Simulation summary

L10 NiFe in P4/mmm
functional: MACE-MPA-0 (machine-learned potential)
conventional cell volume: 22.77 Å³
number of atoms in the cell: 2

LaRuRh2Si2 in Imma
functional: LDA
conventional cell volume (Z = 4): 379.4 Å³
volume per atom: 15.81 Å³

full-Heusler Co2MnSn
functional: optB88-vdW
conventional cell volume: 213.4 Å³
number of atoms in the cell: 16

Au2 Li1 Sc1 in No. 225
functional: r2SCAN+rVV10
conventional cell volume (Z = 4): 274.4 Å³

Mg1 Pb1 S1 Se1 in No. 109
functional: PBE0-1/3
conventional cell volume: 379.0 Å³
number of formula units Z: 4
volume per atom: 23.69 Å³

AgGaOSe in R3m
functional: PBE
conventional cell volume (hexagonal axes): 194.9 Å³
number of formula units Z: 3

ScTi4Si2N8 in R-3m
functional: r2SCAN
conventional cell volume (hexagonal axes, 45 atoms): 455.4 Å³
volume per atom: 10.12 Å³

N4 Nb3 Ti1 in No. 187
functional: PET-MAD-S 1.6 (machine-learned potential)
conventional cell volume (Z = 1): 85.08 Å³
volume per atom: 10.63 Å³

Ba2BiNbO6 in R-3
functional: r2SCAN
conventional cell volume (hexagonal axes): 473.4 Å³
number of formula units Z: 3

K2 P2 Rb2 Zn1 in No. 166
functional: PET-OMat-S (machine-learned potential)
conventional cell volume (hexagonal axes): 780.6 Å³
number of formula units Z: 3

TaVAu6 in Cmmm
functional: SevenNet-0 (machine-learned potential)
conventional cell volume: 279.7 Å³
number of atoms in the cell: 16

Ba1 F5 La1 in No. 15
functional: SevenNet-l3i5 (machine-learned potential)
conventional cell volume: 480.0 Å³
number of formula units Z: 4

Y2BiTaO7 in C2221
functional: PBEsol
conventional cell volume (44 atoms): 597.5 Å³

MoPd5 in P-62m
functional: HSE06
conventional cell volume: 88.36 Å³
number of atoms in the cell: 6

C6 Mn2 Tb3 in No. 176
functional: r2SCAN
conventional cell volume (22 atoms): 285.1 Å³
volume per atom: 12.96 Å³

SrAg2BiF8 in P-1
functional: SevenNet-l3i5 (machine-learned potential)
conventional cell volume (12 atoms): 189.9 Å³
volume per atom: 15.82 Å³

Ba15SnO4F24 in Cm
functional: PBE0
conventional cell volume (88 atoms): 1900 Å³
volume per atom: 21.59 Å³

SrCa4Ni18 in R3m
functional: r2SCAN
conventional cell volume (hexagonal axes): 1028 Å³
number of atoms in the cell: 69

Au1 I1 Te2 in No. 51
functional: SevenNet-l3i5 (machine-learned potential)
conventional cell volume: 260.7 Å³
number of formula units Z: 2
volume per atom: 32.58 Å³

Ba2 Bi1 O6 Ta1 in No. 25
functional: PET-OMAD-S (machine-learned potential)
conventional cell volume (10 atoms): 174.2 Å³

SrCO3 (strontium carbonate) in No. 11
functional: PBE
conventional cell volume (10 atoms): 138.7 Å³

fcc aluminum
functional: EAM (force field)
conventional cell volume (4 atoms): 66.44 Å³

Ag4 Sc5 Zn1 in No. 123
functional: optB86b-vdW
conventional cell volume: 193.7 Å³
number of atoms in the cell: 10

Ba1 Cu3 O4 in No. 65
functional: BEEF-vdW
conventional cell volume (16 atoms): 252.4 Å³